Computed values

When the (001) face of Ca2CoSbO6 (P21/c, #14) (2 O termination above CoSb and, on the other side, Ca2O2 termination above 2 O) is calculated with r2SCAN+U, the mean specific surface energy is 1.29 J m-2, the ESS − EV (filled surface states) is 0.14 eV and the average tensile surface stress (τ11 + τ22)/2 is 0.5 N/m.
When the (110) face of cubic Laves phase ScCo2 (ScCo termination above Co and, on the other side, Co termination above ScCo) is calculated with r²SCAN, the mean specific surface energy is 2.20 J m-2 and the average tensile surface stress (τ11 + τ22)/2 is 0.7 N/m.
When the (110) face of CoPd2Se2 (Ibam, #72) (a half layer of Se termination above 2 Pd and, on the other side, a half layer of Se termination above Pd) is calculated with r²SCAN, the mean specific surface energy is 0.89 J m-2 and the average tensile surface stress (τ11 + τ22)/2 is 0.6 N/m.
When the (001) face of Eu2AuGe3 (Fmmm, #69) (2 Eu termination above AuGe and, on the other side, AuGe termination above 2 Ge) is calculated with r²SCAN, the mean specific surface energy is 1.05 J m-2 and the average tensile surface stress (τ11 + τ22)/2 is 0.4 N/m.
When the (10-11) face of Laves phase U2Fe3Ge (a half layer of UFe termination above Ge and, on the other side, a half layer of UFe termination above U) is calculated with r²SCAN, the mean specific surface energy is 1.75 J m-2 and the average tensile surface stress (τ11 + τ22)/2 is 1.2 N/m.
We ran r²SCAN on the (0001) face of LaTiGe3 (P63/mmc, #194) (Ti termination above LaGe3 and, on the other side, LaGe3 termination above Ti) and found that its mean specific surface energy is 1.30 J m-2 and its average tensile surface stress (τ11 + τ22)/2 is 0.3 N/m.
When the (02-21) surface of Ba3CaPdO6 (R-3c) (ending in O over BaCa and, on the other side, ending in O over O and Ba) is calculated with r²SCAN, the mean specific surface energy is 1.21 J m-2, the ESS − EV (filled surface states) is 0.50 eV, the surface LUMO depth below the bulk conduction band minimum is 0.83 eV and the average tensile surface stress (τ11 + τ22)/2 is 0.4 N/m.
We ran r2SCAN+rVV10 on the (10-11) face of wurtzite indium monobismuthide (a half layer of In termination above In and Bi and, on the other side, a half layer of In termination above Bi) and found that its mean specific surface energy is 0.50 J m-2 and its average tensile surface stress (τ11 + τ22)/2 is 0.7 N/m.
We ran r2SCAN+U on the (011) face of Mg(VO)2(PO4)2 (P21/c, #14) (O termination above a half layer of Mg and VO) and found that its mean specific surface energy is 0.94 J m-2, its ESS − EV (filled surface states) is 0.42 eV, its surface LUMO depth below the bulk conduction band minimum is 0.34 eV and its average tensile surface stress (τ11 + τ22)/2 is -0.3 N/m.
When the (111) face of TiRuRhGa (F-43m, #216) (a half layer of Rh termination above Ga and, on the other side, a half layer of Rh termination above Ti) is calculated with r²SCAN, the mean specific surface energy is 2.92 J m-2 and the average tensile surface stress (τ11 + τ22)/2 is 2.3 N/m.
We ran r²SCAN on the (11-20) face of YCo12B6 (R-3m, #166) (YCo2B2 termination above 3 Co and, on the other side, 3 Co termination above 2 Co) and found that its mean specific surface energy is 2.64 J m-2 and its average tensile surface stress (τ11 + τ22)/2 is 1.3 N/m.
When the (100) face of La2RhBi4 (P-4m2, #115) (LaRhBi2 termination above LaBi2 and, on the other side, LaBi2 termination above LaRhBi2) is calculated with r2SCAN+rVV10, the mean specific surface energy is 0.94 J m-2 and the average tensile surface stress (τ11 + τ22)/2 is 0.9 N/m.
We ran r²SCAN on the (001) face of Sc2ZrZnN (P4/mmm, #123) (ZrZn termination above Sc2N and, on the other side, Sc2N termination above ZrZn) and found that its mean specific surface energy is 1.67 J m-2 and its average tensile surface stress (τ11 + τ22)/2 is 1.8 N/m.